Calculated properties

With GGA-PBEsol, we obtain for PbCu$_{2}$S$_{3}$ [Cc, #9] a DOS near E$_{F}$ (about ±0.4 eV) of 0.568 states/eV per atom.